{"formula": "AuAgMg2As2", "sg": "#6", "xc": "r2SCAN", "conventional cell volume [Å³]": 482.4, "number of atoms in the cell": 24, "volume per atom [Å³]": 20.10}
{"formula": "K4SiGeSb4", "sg": "#23", "xc": "LDA", "unit-cell volume [Å³]": 679.2, "number of formula units Z": 2}
{"formula": "Sc7WB24O48", "sg": "P1", "xc": "r2SCAN", "volume of the unit cell [Å³]": 902.4, "number of atoms in the cell": 80}
{"formula": "GaMnFe2", "sg": "#225", "xc": "LAK", "volume of the unit cell (Z = 4) [Å³]": 226.4}
{"formula": "CoSi", "sg": "Pmmn", "xc": "PBEsol", "unit cell volume [Å³]": 43.52, "number of formula units Z": 2}
{"formula": "Cu4Pt5Rh", "sg": "#123", "xc": "r2SCAN", "unit cell volume [Å³]": 136.8, "number of atoms in the cell": 10, "volume per atom [Å³]": 13.68}
{"formula": "Sc5Se6", "sg": "#12", "xc": "r²SCAN+rVV10", "volume of the conventional unit cell (22 atoms) [Å³]": 473.2, "volume per atom [Å³]": 21.51}
{"formula": "titanium dioxide", "sg": "#154", "xc": "PET-OMAD-S+D3(BJ) (machine-learned potential)", "cell volume [Å³]": 151.4, "number of atoms in the cell": 9}
{"formula": "cupric oxide", "sg": "#129", "xc": "r²SCAN+D3(BJ)", "unit cell volume [Å³]": 45.42, "number of atoms in the cell": 4}
{"formula": "Sc2As", "sg": "#189", "xc": "r2SCAN", "conventional cell volume (9 atoms) [Å³]": 179.2}
{"formula": "TlBiIn2Br6", "sg": "P21/c", "xc": "r²SCAN+rVV10", "unit cell volume [Å³]": 689.4, "number of atoms in the cell": 20}
{"formula": "Zr3Mg", "sg": "#187", "xc": "PET-OMat-S (machine-learned potential)", "volume of the conventional unit cell (4 atoms) [Å³]": 93.35}
{"formula": "BiLi2SbS4", "sg": "#51", "xc": "LDA", "cell volume [Å³]": 324.2, "number of atoms in the cell": 16}
{"formula": "AgAu2Mg3", "sg": "#123", "xc": "AM05", "conventional cell volume [Å³]": 104.6, "number of formula units Z": 1}
{"formula": "InSc6N7", "sg": "#166", "xc": "optB88-vdW", "cell volume (hexagonal axes, Z = 3) [Å³]": 490.5, "volume per atom [Å³]": 11.68}
{"formula": "NiAl", "sg": "#166", "xc": "PBEsol", "volume of the conventional unit cell (hexagonal axes) [Å³]": 73.12, "number of formula units Z": 3}